DFT results

r²SCAN predicts that Li₂CuGa in #129 has a cell volume V of 110.5 Å³ and a number of formula units Z of 2.